Calculated properties

[vdW-DF-cx] trigonal boron monoselenide in P-3m1, #164: total magnetic moment = 0.00 μB per formula unit
[GAM] tetragonal Ba1 H1 O2 V1 in P4/mmm, #123: total magnetic moment = 0.00 μB per formula unit
[AM05] cubic Co2 Sc1 in Fd-3m, #227: total magnetic moment = 0.00 μB per formula unit
[DFT (PBE)] hexagonal B3 C1 Dy1 La1 Ru6 in P-6m2, #187 (remark: another spin order may be lower): total magnetic moment = 4.95 μB per formula unit